Computed values

Calculations on NaAgMnCl6 (space group C2, #5) with r2SCAN+U+rVV10 yield an E above hull of 22 meV atom⁻¹ and a density of 3.10 g/cm^3.
With DFT (r2SCAN), we obtain for HfZrPb (space group P4/nmm, #129) (at the lattice parameters of HfZrSn) a frequency of the lowest Γ-point optical mode (negative values denote imaginary frequencies) of 59.95 cm⁻¹.
Calculations on the KYTe4 (111) surface (space group P4/nbm, #125) with r2SCAN+rVV10 yield a surface energy per unit area of 0.49 J/m^2.
Calculations on Tl3Mn2SnF9 (space group P-3m1, #164) with hybrid DFT (HSE06) yield a calculated smallest direct gap of 3.34 eV and a calculated band gap in the presence of spin-orbit coupling of 2.99 eV.
With hybrid DFT (HSE06), we obtain for AlIn5Sb6 (space group P31m) a heat of formation of -0.23 eV atom⁻¹.
Calculations on Hf3Mn2Ni (space group P4/mmm) with DFT (r2SCAN) yield a heat of formation of -0.15 eV atom⁻¹.
With DFT (r2SCAN), we obtain for diamond (001) covered by TaMoN an interface energy of 3.56 J/m^2.
Calculations on TaNb7Mo4 (space group I4/mmm, #139) with SevenNet-l3i5 (machine-learned potential) yield a bulk modulus B0 of 198 GPa.
With OFR2, we obtain for NbCo4Ag5 (space group P4/mmm, #123) a magnetization M of 0.71 Bohr magnetons per atom.
With r2SCAN with HSE06 band edges, we obtain for the Si_B defect in MgCoBO4 (space group Pnma, #62) (optimal growth conditions for forming the defect) a ΔHf (EF = E_VBM + Eg/2) of 1.03 eV.
Calculations on ScGeMoO6 (space group P4_2nm, #102) with r2SCAN+U yield a root mean square atomic displacement (O, ∥ c, 298 K) of 0.065 Å and a 298 K rms displacement ⟨u_⊥c²⟩^(1/2) of oxygen atoms of 0.073 Å.
With r2SCAN with HSE06 band edges, we obtain for Y2Au on InP(110) (remark: this method failed its lab check) an n-type Schottky barrier height of 0.21 eV and a p-type Schottky barrier height of 1.13 eV.
Calculations on tetragonal HgCdTe2 (100) [zincblende (110)] with a fcc Co (111) overlayer with r2SCAN+rVV10 yield a shortest nearest-neighbour distance across the interface of 2.48 Å and an interface dipole potential step ΔV of 0.76 eV.
Calculations on Y2Sc2Sn2O (space group I4/mmm, #139) with DFT (r2SCAN) yield a minimum scandium–oxygen bond distance d_min of 2.18 Å, a minimum yttrium–oxygen bond distance d_min of 2.78 Å and a minimum scandium–tin bond distance d_min of 3.07 Å.
With r2SCAN+U, we obtain for LaCu3Co4O12 (space group Im-3) an rms vibrational amplitude of lanthanum along a single axis at T = 0 K of 0.028 Å, an rms vibrational amplitude of copper along a single axis at T = 0 K of 0.034 Å, an rms vibrational amplitude of cobalt along a single axis at T = 0 K of 0.032 Å and an rms vibrational amplitude of oxygen along a single axis at T = 0 K of 0.050 Å.
Calculations on CoP (space group Pnma, #62) with DFT (r2SCAN) yield a pressure coefficient of the highest-frequency mode of 2.8 cm-1/GPa, a mode gamma of the highest-energy phonon of 1.26, a lowest Grüneisen parameter among modes from 50 cm-1 upward of 1.1 and a volumetric elastic modulus of 199 GPa.
With r2SCAN shifted to the HSE06 gap, we obtain for YBiO2Se (space group P2_1/m, #11) a refractive index in the long-wavelength limit of 2.53, an electronic part of the relative permittivity (εel) of 6.40, a RI at 589 nm of 2.70, a Δn(λ → ∞) of 0.140, an optical birefringence at 589 nm of 0.177 and an Abbe value of 12.
With r2SCAN+rVV10, we obtain for Na2ZnBr4 (space group Pnma, #62) an elastic constant C11 of 23.3 GPa, an elastic constant C12 of 13.3 GPa, an elastic constant C13 of 13.7 GPa, an elastic constant C22 of 23.6 GPa, an elastic constant C23 of 14.2 GPa and an elastic constant C33 of 38.1 GPa.
Calculations on Mn2CrVTe6 (space group R3, #146) with r2SCAN+rVV10 yield an abs(m_spin) on Mn (SOC) of 4.04 μ_B, an abs(m_spin) on Cr (SOC) of 3.27 μ_B, an abs(m_spin) on V (SOC) of 2.26 μ_B, an abs(m_spin) on Te (SOC) of 0.16 μ_B and a net spin moment with SOC of 13.17 μB per formula unit.
With DFT (r2SCAN), we obtain for Na2Al2SeS3 (space group C2, #5) an electron effective mass along an axis tilted 11 degrees from [10−1] of 0.32 m_0 and an electron effective mass perpendicular to that direction of 0.29 m_0.
Calculations on the Pt4In (100) surface (space group I4/m, #87) (t_film = 6.3 Å) with r2SCAN+SOC (remark: doubtful) yield an average DOS within approximately ±0.2 eV of the Fermi level of 0.967 states/eV per atom.
With DFT (r2SCAN), we obtain for Ti3Mn2Ru (space group P4/mmm, #123) a bulk modulus B0 of 101 GPa.
With DFT (r2SCAN), we obtain for Gd2Zn(SO4)2(TeO3)2 (space group P-1, #2) an O 2p orbital occupancy per atom of 4.9 and an occupied O 2p band center relative to the valence band maximum of -2.82 eV.
Calculations on VRu (space group Pmma, #51) with DFT (r2SCAN) yield a heat of formation of -0.32 eV atom⁻¹.